Rb2SrSn2Se4 (C2/m), (010) surface, 4.2 Å film
functional: DFT-r2SCAN
surface ionization energy: 4.6 eV

CaAg2ZrF8 (I-4), (112) surface, ending in 3 F over CaAg2ZrF, from the bulk band edges
functional: DFT-HSE06
surface ionization energy: 7.9 eV

MgZrN2 (I41/amd), (100) surface, ending in MgZrN2 over MgZrN2, from the bulk band edges
functional: DFT-HSE06
surface ionization energy: 4.6 eV

CsPbPSe4 (Pnma), (100) surface, ending in Cs over Se, from the bulk band edges
functional: r2SCAN+rVV10
surface ionization energy: 3.8 eV

(100)-oriented Cu2 S4 Si1 Sr1 surface (I4̄2m), top layer 2 S, then SrCu₂Si, from the bulk band edges
functional: DFT-HSE06
surface ionization energy: 5.6 eV

(010)-oriented Bi2 Se1 Te2 surface (P2₁/m), d_slab = 8.7 Å
functional: DFT-HSE06
surface ionization energy: 5.8 eV

KGdGeS4 (P21), (10-4) surface, ending in K (out of K2Gd2) over S, half a plane of K2Gd2, Ge, 3 S, S, 3 S, Ge, KGd2 (out of K2Gd2) and Ge, from the bulk band edges
functional: r2SCAN+rVV10
surface ionization energy: 4.2 eV

Sc3WO7 (C2221), (110) surface, ending in half a plane of O over 2 O and O, from the bulk band edges
functional: r2SCAN+U
surface ionization energy: 6.0 eV

(001)-oriented Cu1 Nd1 O8 W2 surface (P1̄), top layer a half-occupied layer of Cu, then O, from the bulk band edges
functional: DFT-HSE06
remark: 4f levels left out
surface ionization energy: 7.0 eV

(112̄0)-oriented Cd1 Ga4 P4 S1 surface (R3m), top layer Cd1 Ga4 P4 S1, then Cd1 Ga4 P4 S1, from the bulk band edges
functional: DFT-HSE06
surface ionization energy: 5.8 eV

(001)-oriented C₈H₄O₄Sn surface (C2), top layer H, then H and C, from the bulk band edges
functional: DFT-HSE06
surface ionization energy: 5.6 eV

(101)-oriented potassium trichlorocadmate surface (Pnma), top layer Cl, then K, from the bulk band edges
functional: DFT-HSE06
surface ionization energy: 8.1 eV

(101)-oriented actinium oxybromide surface (P4/nmm), d_slab = 11.1 Å
functional: HSE12s
surface ionization energy: 5.1 eV

CaNi(CO3)2 (R-3), (10-14) surface, ending in O over O and C, from the bulk band edges
functional: DFT-HSE06
surface ionization energy: 7.4 eV

(213̄1)-oriented dilithium chromate surface (R3̄), spin-paired calculation
functional: DFT-r2SCAN
surface ionization energy: 7.1 eV

(110)-oriented Hf1 In1 Li1 S4 surface (P4₁22)
functional: r2SCAN+rVV10
surface ionization energy: 6.3 eV